Task: estimate the r²SCAN with HSE06 band edges result for a lithium-on-mercury substitution in tetragonal HgCuAgSiS4 (I-4, tetragonal) (in the growth regime where the defect forms most readily).
Answer: E_form at the VBM (q = 0) 0.92 eV and E_form at the VBM (q = -1) 0.98 eV

Q: What does DFT (r2SCAN) give for Pt4AuP (C2/c)?
A: The formation energy from the elements is -0.18 eV/atom.

Task: estimate the r²SCAN+U result for monoclinic Co2MgPbF8 (P2/m, monoclinic).
Answer: unsigned on-site spin magnetic moment (Co, w/ SOC) 2.63 Bohr magnetons

Q: What does DFT (r2SCAN) give for NiB (P212121)?
A: The C_abs/V of a small sphere in water (400–700 nm) is 18 μm²/μm³ and the C_abs/V of a small sphere in water (700–1350 nm) is 5.6 μm²/μm³.

Q: What does rSCAN give for monoclinic AlGa2In3P6 (Pm, monoclinic)?
A: The me* is 0.13 m0.

Q: What does DFT (r2SCAN) give for hexagonal PdCrAs (P-62m, hexagonal)?
A: The reflectance at a wavelength of 450 nm is 52 %, the reflectance at a wavelength of 550 nm is 50 %, the reflectance at a wavelength of 633 nm is 50 % and the reflectance at a wavelength of 650 nm is 50 %.

Q: What does DFT (r2SCAN) give for monoclinic Sn2GaLa8 (C2/m, monoclinic)?
A: The V/N is 32.7 Å³ per atom.

Task: estimate the DFT (r2SCAN) result for CuSn2Sb3 (Cc).
Answer: net spin moment 0.00 μB/atom

Task: estimate the DFT (r2SCAN) result for tetragonal Ca11Si4O18S (I4/mmm, tetragonal).
Answer: maximum Pockels coefficient r_max 0.00 pm/V, maximum electro-optic figure of merit n³r 0.00 pm/V and maximum n³r/ε with ε along the applied field 0.00 pm/V

Task: estimate the r²SCAN+rVV10 result for MgCdSe2 (I-42d).
Answer: shear modulus 15.7 GPa, Young's modulus 42.8 GPa, Poisson's ratio (μ) 0.36, density ρ 4.50 g/cc, inverse volume compressibility 52.1 GPa and universal anisotropy factor AU 1.3

Task: estimate the DFT (r2SCAN) result for orthorhombic Ni5GeAs2 (Immm, orthorhombic).
Answer: ρλ along the worst axis 16.2 ×10⁻¹⁶ Ω m²

Task: estimate the r²SCAN+rVV10 result for orthorhombic MgLaCsTe3 (Cmcm, orthorhombic).
Answer: average QTAIM charge of Cs 0.79 e, average QTAIM charge of La 1.75 e, average QTAIM charge of Mg 1.59 e and average QTAIM charge of Te -1.38 e

Task: estimate the PBEsol+DMFT result for orthorhombic Cu3SrO4 (Cmmm, orthorhombic).
Answer: largest persistent d-electron local moment in the paramagnet 0.470 Bohr magnetons, maximum equal-time d-shell moment 0.910 Bohr magnetons and quasiparticle mass enhancement 1/Z 3.398

Task: estimate the DFT (r2SCAN) result for monoclinic CsHF3 (P21/c, monoclinic).
Answer: energy above hull (E_hull) 20 meV per atom, E_coh per atom 3.06 eV/atom and density ρ 3.33 g/cc

Q: What does DFT (PBEsol) give for TiPSe (Immm)?
A: The formation energy from the elements is -1.06 eV/atom.

Q: What does r²SCAN+U give for a hexagonal Mo3IrLiO8(11-20) slab (P63mc, hexagonal)?
A: The VBM depth below vacuum is 5.93 eV.